Calculated properties

Sc4RuCu2Ga intermetallic (space group R-3m, no. 166), (11-20) surface plane, terminated by Sc4RuCu2Ga over Sc4RuCu2Ga by r²SCAN → out-of-plane displacement of outer copper atoms (positive away from the slab centre) -0.24 Å, out-of-plane displacement of outer ruthenium atoms (positive away from the slab centre) -0.26 Å, out-of-plane displacement of outer gallium atoms (positive away from the slab centre) 0.04 Å
cesium gallium selenide CsGaSe3 (space group P21/c, no. 14), substitutional N on the Se site, 4e site (0.05, 0.68, 0.86) by r²SCAN+rVV10 with HSE06 band edges → E_ZPL (hole capture, initial charge -1) 1.62 eV, classical nonradiative hole-trapping barrier (defect charge -1 before capture) 0.04 eV
ordered CdTe0.8Se0.2 (space group P3m1, no. 156) by r²SCAN+rVV10 and r²SCAN → mean polar LO phonon energy 21 meV
non-crystalline Ta–Y–Zr–O (18.6 at.% Ta, 10.9 at.% Y, 2.6 at.% Zr and 67.9 at.% O) by r²SCAN+rVV10 (remark: a learned potential made the glass; this method failed its lab check; its conductivities tend to be low) → AF thermal conductivity at 100 K 0.391 W/m-K, AF thermal conductivity at 150 K 0.534 W/m-K, AF thermal conductivity at 200 K 0.638 W/m-K, AF thermal conductivity at 250 K 0.714 W/m-K, AF thermal conductivity at 400 K 0.838 W/m-K, AF thermal conductivity at 500 K 0.878 W/m-K
ScSbO3 (space group R3m, no. 160) by r²SCAN → wavenumber ν̃ of the most intense IR line 523 cm^-1, intensity of the strongest infrared line 2187 km/mol, total IR intensity 4769 km/mol, frequency of the highest polar LO mode 705 cm^-1
cobalt iron silicide Co2FeSi (space group P42/mmc, no. 131) by PBEsol → mass density 7.878 g/cm^3, average nearest-neighbor distance 2.374 Å, unit cell dimension a 5.590 Å, c lattice constant 5.445 Å
cubic InSb(111)A contacted by cubic LaRh2(111) by r²SCAN+rVV10 with HSE06 band edges (remark: this method failed a lab check: a barrier's change between two metals on one substrate) → n-type barrier height -0.286 eV, p-type barrier height 0.375 eV
Hf4InC2S (space group P-6m2, no. 187) by r²SCAN → D(E_F) 0.18 per eV per atom
ScFeAl intermetallic (space group Imma, no. 74) by r²SCAN → bandwidth of hyperbolic dispersion 0.00 eV, mean imaginary dielectric constant ε₂ due to interband transitions at wavelengths of 800 to 2500 nm 35
titanium vanadium oxide TiVO4 (space group Cm, no. 8) by r²SCAN+U → B/G 2.79, longitudinal acoustic velocity 8.05 km/s, transverse sound velocity 3.96 km/s, v_m 4.45 km/s, Debye temperature T_D 591 K, κ_L,min 1.8 W/m-K
krieselite (Al2GeO4F2), (010) surface plane, terminated by F over AlO, from the bulk band edges by HSE06 → surface electron affinity (EA) 4.43 eV
Zn2GeSiAs4 (space group I-42m, no. 121), T = 600 K by r²SCAN → 50% thermal conductivity accumulation frequency 50 cm^-1, 90% thermal conductivity accumulation frequency 108 cm^-1
YHf2Pd9 intermetallic (space group P4/mmm, no. 123) by r²SCAN → electron occupation of the 4d subshell per yttrium atom 2.0, E_F-referenced center of mass of the occupied Y 4d partial DOS -2.96 eV, electron occupation of the 5d subshell per hafnium atom 2.7, E_F-referenced center of mass of the occupied Hf 5d partial DOS -3.35 eV, electron occupation of the 4d subshell per palladium atom 9.3, E_F-referenced center of mass of the occupied Pd 4d partial DOS -3.19 eV
Tl2CuMnCl6 (space group I4/m) by r²SCAN+U → enthalpy of formation -1.20 eV atom⁻¹
non-crystalline In–Si–O (33 at.% In, 5.8 at.% Si and 61.2 at.% O) by r²SCAN+rVV10 (remark: a learned potential made the glass) → minimum thermal conductivity κ_min at 300 K from the Cahill model 0.90 W/m-K, glass-limit thermal conductivity from Cahill's formula for T ≫ Θ_D 1.0 W/m-K, speed of sound (longitudinal) 5.02 km/s, transverse sound speed c_T 2.52 km/s
Ca2RhCu intermetallic (space group P21/m, no. 11) by r²SCAN → electron occupation of the 4d subshell per rhodium atom 9.0, E_F-referenced center of mass of the occupied Rh 4d partial DOS -1.70 eV, electron occupation of the 3d subshell per copper atom 9.8, E_F-referenced center of mass of the occupied Cu 3d partial DOS -2.87 eV
C8H6CuN8 (space group C2/c) by r²SCAN+rVV10 → cell volume per atom 12.1 Å³ per atom
ordered Sn0.5Ge0.5Te (space group Pm, no. 6), Sn 3d, reference: white tin, in space group 141 by r²SCAN → E_B referred to the valence-band maximum (VBM) 485.76 eV, core-level binding energy shift 0.86 eV, initial-state shift 0.45 eV, final-state relaxation component of ΔBE 0.41 eV
La2IrGa12 (space group P4/nbm) by r²SCAN → computed VBM–CBM gap 0.00 eV
bismuth zinc chromium oxide Bi2ZnCrO6 (space group P1, no. 1) by r²SCAN+U → magnetic moment per atom 0.20 μB/atom
yttrium selenide Y3Se4 (space group C2/m, no. 12) by r²SCAN+rVV10 → plasma energy (minimum over polarisation directions) 2.29 eV, median-to-maximum ratio of the plasma frequencies along the three principal axes 0.95, integrated solar absorptance A_sol of an optically flat surface 68 %, luminous transmittance in daylight (10 nm film) 85 %, localized surface plasmon resonance quality factor −ε_1/ε_2 at 633 nm 0.00, reflectance (633 nm) 13 %
lanthanum scandium bismuth antimonide La2Sc2BiSb (space group I4mm, no. 107) by AM05 → enthalpy of formation -0.80 eV atom⁻¹
holmium rhodium carbide HoRh3C (space group Pm-3m, no. 221), holes by HSE06 → 900 K Seebeck coefficient when doped to 1e+18 carriers per cubic centimeter 37 μV/K, 900 K Seebeck coefficient when doped to 1e+19 carriers per cubic centimeter 37 μV/K, 900 K Seebeck coefficient when doped to 1e+20 carriers per cubic centimeter 46 μV/K, 900 K Seebeck coefficient when doped to 1e+21 carriers per cubic centimeter 117 μV/K
Sr3Ag9Ga2 intermetallic (space group Immm, no. 71) by r²SCAN → ρλ along the worst axis 27.3 ×10⁻¹⁶ Ω m²